Computed values

tetragonal Sr$_{2}$RuAgN in P4/mmm; r2SCAN; ρ × λ parallel to the c axis: 7.432 10⁻¹⁶ Ω m²
orthorhombic Ba$_{2}$CdBi$_{2}$ in Cmc2$_{1}$; r2SCAN; ΔH$_{f}$: -1.0 eV/atom
tetragonal Nb$_{3}$Si$_{2}$ in P4/mbm; r2SCAN; modulus of elasticity in shear: 122 GPa; E-modulus: 305 GPa; Poisson ratio (ν): 0.25; theoretical density: 7.01 g cm⁻³; modulus of hydrostatic compression: 203 GPa; universal anisotropy: 0.08
TiPtGe(100) on top of Ba$_{3}$P$_{4}$(110); r2SCAN+rVV10; work of separation: 1.49 J/m2; shortest nearest-neighbor distance across the interface: 2.34 Å
CoInSi in P21/m, +2% biaxial strain in the (010) plane; PBEsol+DMFT; long-time d-shell moment in the paramagnet (maximum over sites): 0.112 μ_B; largest unscreened (instantaneous) d-shell local moment: 1.335 μ_B; quasiparticle mass renormalisation: 1.232
hexagonal Lu$_{3}$PtAl$_{3}$Si$_{2}$ in P-62m; r2SCAN; R(450 nm): 50 %; R(550 nm): 53 %; R(633 nm): 51 %; R(650 nm): 50 %
cubic YB$_{12}$ in Fm-3m, dilute scandium dopant on an yttrium site (Sc$_{Y}$); r2SCAN; solution enthalpy at the solid solubility limit: 0.04 eV; ΔV: -3.7 Å³ per solute atom; vacancy–solute binding energy at the most strongly binding neighbor site: 0.14 eV
hexagonal InAl$_{11}$O$_{17}$ in P6$_{3}$/mmc; r2SCAN; Froehlich coupling parameter of the electron polaron: 6.96; Fröhlich coupling constant α for holes: 11.6; effective longitudinal optical phonon frequency: 53 meV